BePbSn2Te4 (P2/m, monoclinic) by r2SCAN → unit cell volume 240.2 Å³, number of formula units Z 1
Ag5CuSn2 (Pmm2, orthorhombic) by PBE → unit cell volume (8 atoms) 149.5 Å³
Zr2VCo3 (R-3m, rhombohedral) by HSE12s → unit cell volume (hexagonal axes) 250.2 Å³, number of atoms in the cell 18
ordered Sc0.8Ga0.2N (R3m, rhombohedral) by PBEsol → unit cell volume (hexagonal axes, 30 atoms) 410.4 Å³
CaMgZr3C2O3 (R3m, rhombohedral) by r2SCAN → unit cell volume (hexagonal axes, 30 atoms) 372.6 Å³
α-BeH2 by r2SCAN+rVV10 → unit cell volume 275.4 Å³, number of formula units Z 12
Au6In (R-3) by PET-OMat-S (machine-learned potential) → unit cell volume (hexagonal axes, 21 atoms) 392.3 Å³
Ca2PI (R3m, rhombohedral) by PBEsol → unit cell volume (hexagonal axes, Z = 3) 348.4 Å³
K2TlAsS3 (P213, cubic) by r2SCAN+rVV10 → unit cell volume (28 atoms) 781.8 Å³
SrPdZn (Pnma, orthorhombic) by PET-OMat-S (machine-learned potential) → unit cell volume 275.2 Å³, number of atoms in the cell 12
CuAu-type CuInS2 by r2SCAN → unit cell volume (4 atoms) 84.88 Å³
CuMg2GaS4 (I-42m, tetragonal) by r2SCANh → unit cell volume (16 atoms) 329.3 Å³
AcMnN2 (C2, monoclinic) by r2SCAN → unit cell volume 382.3 Å³, number of formula units Z 6, volume per atom 15.93 Å³
Y3In4N7 (C2/m, monoclinic) by r2SCAN → unit cell volume (28 atoms) 378.5 Å³, volume per atom 13.52 Å³
InGa2P3 (C222, orthorhombic) by GFN1-xTB (tight binding) → unit cell volume 561.6 Å³, number of atoms in the cell 24
Mg3W7N12 (P-31m, trigonal) by PBEsol → unit cell volume (Z = 1) 222.0 Å³, volume per atom 10.09 Å³
LaIrGe3 (I4mm) by mBEEF → unit cell volume 194.9 Å³, number of formula units Z 2
SrPtZn (P-6m2, hexagonal) by r2SCAN → unit cell volume (3 atoms) 70.80 Å³, volume per atom 23.60 Å³
Ag4Al4S5O3 (P1, triclinic) by PBEsol → unit cell volume 282.7 Å³, number of formula units Z 1
LiCa5Ag5Sn (Imm2, orthorhombic) by MACE-MPA-0 (machine-learned potential) → unit cell volume 595.9 Å³, number of atoms in the cell 24
MgCd3Te4 (P3m1, trigonal) by r2SCAN → unit cell volume 279.3 Å³, number of formula units Z 1
KPbFe2O3F3 (Pc, monoclinic) by r2SCAN+U → unit cell volume 259.2 Å³, number of atoms in the cell 20, volume per atom 12.96 Å³
NdRu2P2 (I4/mmm) by r2SCAN → unit cell volume (10 atoms) 165.9 Å³
Sc2Ge2S5 (P-3m1, trigonal) by LDA → unit cell volume (Z = 1) 174.7 Å³
Cr2SnSe5 (C2/m, monoclinic) by r2SCAN+rVV10 → unit cell volume 1445 Å³, number of atoms in the cell 64, volume per atom 22.58 Å³
Mg3AlN3 (P4/mmm) by HISS → unit cell volume 82.91 Å³, number of formula units Z 1, volume per atom 11.84 Å³
Nb3Te4 (P63/m, hexagonal) by PET-OMAD-S (machine-learned potential) → unit cell volume 354.5 Å³, number of atoms in the cell 14
AlSi34BC34N2 (P3m1, trigonal) by r2SCAN → unit cell volume (72 atoms) 735.8 Å³
ZrTi2N2O (I4mm, tetragonal) by PET-OMat-S (machine-learned potential) → unit cell volume (Z = 2) 128.6 Å³
LaTiO3Cl (C2/m, monoclinic) by r2SCANh → unit cell volume 395.3 Å³, number of formula units Z 4
cubic CaTiO3 (Pm-3m) by rev-vdW-DF2 → unit cell volume (5 atoms) 57.45 Å³
V2CO (P63/mmc, hexagonal) by HSE06 → unit cell volume (Z = 2) 71.67 Å³